crystal & space group & system & functional & result \\
\hline
MgB12C2 & C2/c & at 300 K & DFT (r2SCAN) & frequency below which heat is carried (50%) 153 cm-1; frequency below which heat is carried (90%) 422 cm-1 \\
C1 Fe1 Pd1 Y2 & P4/mmm, tetragonal & - & DFT (r2SCAN) & plasma frequency 3.42 eV; rms Fermi velocity 3.69 ×10⁵ m/s; resistivity times mean free path 17.0 ×10⁻¹⁶ Ω m²; lowest plasma frequency 3.12 eV; highest plasma frequency 3.94 eV; resistivity times mean free path along best axis 14.8 ×10⁻¹⁶ Ω m² \\
CaNi2P2 & I4/mmm & - & DFT (r2SCAN) & mean Bader charge (Ca) 1.37 e; mean Bader charge (Ni) 0.02 e; mean Bader charge (P) -0.71 e \\
Hg1 S3 Zn2 & Fdd2, orthorhombic & S on the Zn site (S_Zn), Wyckoff position 8a (0, 0, 1.0) & r2SCAN with HSE06 band edges & zero phonon line (electron capture at charge +1) 1.18 eV; relaxation energy (electron capture at charge +1) 0.49 eV; mean phonon energy (electron capture at charge +1) 20 meV; lower bound on the Huang Rhys factor (electron capture at charge +1) 24.2; classical barrier to nonradiative capture (electron capture at charge +1) 0.25 eV; emission peak if radiative (electron capture at charge +1) 0.69 eV \\
Cs4Te3Se & Cmmm & - & r2SCAN+rVV10 & volume 42 Å³ per atom \\
In3 Mg5 & Cmmm, orthorhombic & - & DFT (r2SCAN) & unscreened plasma energy of free electrons 7.51 eV; least unscreened plasma energy over polarisations 7.26 eV; lowest plasmon 11.45 eV; plasmonic quality −ε1/ε2 at 633 nm 1.5; sunlight absorbed by an opaque piece 16 %; daylight through a 10 nm film 15 % \\
B1 Ir1 Mg1 Pt1 & Amm2, orthorhombic & - & DFT (r2SCAN) & absorption of a small sphere in water (400 to 700 nm) 16 μm²/μm³; absorption of a small sphere in water (700 to 1350 nm) 6.3 μm²/μm³ \\
Ag1 Mg4 Sn1 & C2/c, monoclinic & - & DFT (r2SCAN) & states at the Fermi level per eV per atom of its element (Ag 4d) 0.025; states at the Fermi level per eV per atom of its element (Sn 5s) 0.045; states at the Fermi level per eV per atom of its element (Sn 5p) 0.48 \\